Computed values

EuGeK<sub>2</sub>Se<sub>5</sub> (P2<sub>1</sub>/c, #14) by RPBE (remark: it relaxed far from the starting structure) => Eu spin moment 6.81 Bohr magnetons